According to PET-MAD-S 1.6 (machine-learned potential), HfO4Ti (space group No. 12) has a volume of the unit cell (24 atoms) of 307.4 Å³.

At the r2SCAN+rVV10 level, pyrite-type OsTe2 shows a volume of the unit cell (12 atoms) of 264.4 Å³.

According to r2SCAN+U, F7TiV (space group No. 74) has a volume of the unit cell of 527.8 Å³ and a number of atoms in the cell of 36.

At the mBEEF level, NbPt6Ti (space group No. 123) shows a volume of the unit cell (8 atoms) of 118.7 Å³.

At the PET-OMat-S (machine-learned potential) level, AlInNSb (space group No. 156) shows a volume of the unit cell of 88.80 Å³ and a number of formula units Z of 1.

According to MACE-MPA-0 (machine-learned potential), SrNiAgSi2 (space group F222) has a volume of the unit cell of 372.1 Å³, a number of atoms in the cell of 20 and a volume per atom of 18.60 Å³.

According to SOGGA, A15 NiV3 has a volume of the unit cell of 97.52 Å³ and a number of formula units Z of 2.

At the LAK level, GeMgS2 (space group No. 123) shows a volume of the unit cell (Z = 1) of 77.23 Å³ and a volume per atom of 19.31 Å³.

According to rVV10, AuCl6Zr (space group No. 2) has a volume of the unit cell of 202.7 Å³ and a number of formula units Z of 1.

According to GGA-PBEsol, AlCu2 (space group No. 12) has a volume of the unit cell (Z = 4) of 148.7 Å³ and a volume per atom of 12.40 Å³.

According to HSE, hexagonal GePd2 (space group No. 189) has a volume of the unit cell (Z = 3) of 134.6 Å³.

According to rigid-ion Morse (force field), ilmenite-type O3SiZn (space group No. 148) has a volume of the unit cell (hexagonal axes) of 272.1 Å³ and a number of formula units Z of 6.

According to r2SCANh, CsHO (space group No. 36) has a volume of the unit cell of 221.6 Å³ and a number of formula units Z of 4.

At the HSEsol level, Rb2AgP3S9 (space group P1) shows a volume of the unit cell (Z = 1) of 437.4 Å³.

According to GGA-PBE, CoFe4Pt3 (space group No. 139) has a volume of the unit cell (Z = 2) of 214.0 Å³.

At the r2SCAN+rVV10 level, CsCu2S4Ta (space group No. 40) shows a volume of the unit cell of 789.8 Å³ and a number of formula units Z of 4.

At the vdW-DF-cx level, CdHg2ZnTe4 (space group I-4) shows a volume of the unit cell (16 atoms) of 529.4 Å³.

At the SevenNet-l3i5 (machine-learned potential) level, Be (space group No. 194) shows a volume of the unit cell (2 atoms) of 15.89 Å³.

According to r2SCAN+rVV10, Bi2Ni2S5 (space group No. 36) has a volume of the unit cell of 710.3 Å³ and a number of atoms in the cell of 36.

At the PET-OMat-S (machine-learned potential) level, B2AsP (space group Pmc21) shows a volume of the unit cell of 102.7 Å³ and a number of atoms in the cell of 8.

According to GGA-PBEsol, rock-salt SbY (space group No. 225) has a volume of the unit cell of 228.6 Å³ and a number of atoms in the cell of 8.

According to r2SCAN+D4, BaCa3Te4 (space group No. 123) has a volume of the unit cell (8 atoms) of 283.2 Å³.

At the r²SCAN level, AgAs2CaZn (space group No. 156) shows a volume of the unit cell (Z = 1) of 108.1 Å³ and a volume per atom of 21.63 Å³.

At the HSE level, CaSn2 (space group No. 164) shows a volume of the unit cell (3 atoms) of 91.51 Å³.

At the r²SCAN level, Ga7La2Ni (space group No. 109) shows a volume of the unit cell of 777.6 Å³, a number of atoms in the cell of 40 and a volume per atom of 19.44 Å³.

At the GGA-PBEsol level, HgMg3S4 (space group No. 65) shows a volume of the unit cell of 293.3 Å³ and a number of atoms in the cell of 16.

At the MACE-MPA-0 (machine-learned potential) level, AsGa5Sb4 (space group No. 82) shows a volume of the unit cell of 570.7 Å³ and a number of formula units Z of 2.

At the GAM level, CuGa2Ir4Mn (space group No. 123) shows a volume of the unit cell of 111.3 Å³ and a number of formula units Z of 1.

According to PBE+D3(BJ), Mo3S8W (space group No. 44) has a volume of the unit cell of 415.1 Å³ and a number of atoms in the cell of 24.

According to r²SCAN, ReIr (space group P-6m2) has a volume of the unit cell of 28.66 Å³ and a number of atoms in the cell of 2.

At the r²SCAN level, ScHf2ZrP4 (space group P2/m) shows a volume of the unit cell (Z = 1) of 145.5 Å³.

According to CHGNet 0.3.0 (machine-learned potential), scheelite GdNbO4 has a volume of the unit cell of 317.2 Å³ and a number of formula units Z of 4.